1. NaFeO2 (P41212), transition: Néel: r²SCAN+U fit to orders MFA antiferromagnetic transition temperature T_N by energy-mapping analysis 1155 K, Weiss temperature θ from a fit to spin-configuration energies -1219 K, spin-wave bandwidth (total-energy mapping method) 119 meV, magnon velocity from energy mapping 35.6 km/s